At the r2SCAN+U shifted to the HSE06 gap level, Cr2CaBa2O6 (I4/mmm) shows an index of refraction at 589 nm for light polarized perpendicular to the c-axis of 2.46 and a refractive index n_c at 589 nm of 2.08. At the r2SCAN+rVV10 shifted to the HSE06 gap level, C9H11N3O2S (P-1) shows a refractive index n at 45° from [100] (λ = 589 nm) of 1.58, a n (λ = 589 nm, E at 27° to b) of 1.92 and a principal refractive index at 589 nm (axis inclined 42° to c) of 2.55. According to r2SCAN+rVV10 shifted to the HSE06 gap, Li2SeO3 (P-1) has a principal refractive index at 589 nm (axis inclined 32° to c) of 1.64, a n (λ = 589 nm, E at 24° to b) of 1.80 and a refractive index n at 24° from [100] (λ = 589 nm) of 1.81. According to r2SCAN shifted to the HSE06 gap, CrSc2Tl3S6 (C2/m) has an index of refraction for a-polarized light (589 nm) of 3.37, a b-axis refractive index at 589 nm of 3.42 and an index of refraction at 589 nm for light polarized perpendicular to the ab-plane of 3.54. According to r2SCAN shifted to the HSE06 gap with spin–orbit coupling, KUO3Br (Cmcm) has an index of refraction for a-polarized light (589 nm) of 1.85, a b-axis refractive index at 589 nm of 1.88 and a refractive index n_c at 589 nm of 1.98. According to r2SCAN+rVV10 shifted to the HSE06 gap, C4H12AlLi (P21/c) has a refractive index n at 4° from [100] (λ = 589 nm) of 1.57, a b-axis refractive index at 589 nm of 1.58 and a n (λ = 589 nm, E nearly ⊥ ab) of 1.59. According to r2SCAN+U shifted to the HSE06 gap, FeCuLiO4 (Imma) has an index of refraction for a-polarized light (589 nm) of 2.85, a b-axis refractive index at 589 nm of 3.01 and a refractive index n_c at 589 nm of 2.19. At the r2SCAN+rVV10 shifted to the HSE06 gap level, InPmPbBr6 (P-31c) shows an index of refraction at 589 nm for light polarized perpendicular to the c-axis of 2.17 and a refractive index n_c at 589 nm of 2.12. In experiments on Be2BaSi2O7 (barylite, orthorhombic), the refractive index is 1.7 (at 589 nm, single value). According to r2SCAN shifted to the HSE06 gap, barylite (Be2BaSi2O7) (Pnma) has an index of refraction for a-polarized light (589 nm) of 1.70, a b-axis refractive index at 589 nm of 1.68 and a refractive index n_c at 589 nm of 1.69. At the r2SCAN+rVV10 shifted to the HSE06 gap level, RbNa2Ge2Br7 (Imm2) shows an index of refraction for a-polarized light (589 nm) of 2.91, a b-axis refractive index at 589 nm of 2.36 and a refractive index n_c at 589 nm of 2.30. According to r2SCAN shifted to the HSE06 gap, AuSbO4 (C2/c) has a b-axis refractive index at 589 nm of 2.03, a principal refractive index at 589 nm (axis inclined 24° to c) of 2.06 and a refractive index n at 28° from [100] (λ = 589 nm) of 2.22. At the r2SCAN shifted to the HSE06 gap level, Ca3TeO6 (R-3) shows an index of refraction at 589 nm for light polarized perpendicular to the c-axis of 1.83 and a refractive index n_c at 589 nm of 1.82. According to r2SCAN shifted to the HSE06 gap, CuCaBaO3 (C2/m) has a refractive index n_c at 589 nm of 1.95, a n(589 nm) for E ⊥ bc of 2.11 and a b-axis refractive index at 589 nm of 2.90. According to r2SCAN shifted to the HSE06 gap, PuLi2PN (I4/mcm) has an index of refraction at 589 nm for light polarized perpendicular to the c-axis of 3.12 and a refractive index n_c at 589 nm of 3.52. According to r2SCAN shifted to the HSE06 gap, TlRuP2O8 (R-3) has an index of refraction at 589 nm for light polarized perpendicular to the c-axis of 2.70 and a refractive index n_c at 589 nm of 2.42. At the r2SCAN shifted to the HSE06 gap level, SrAgScS3 (P21/m) shows a refractive index n at 34° from [100] (λ = 589 nm) of 2.65, a b-axis refractive index at 589 nm of 2.73 and a principal refractive index at 589 nm (axis inclined 50° to c) of 2.76.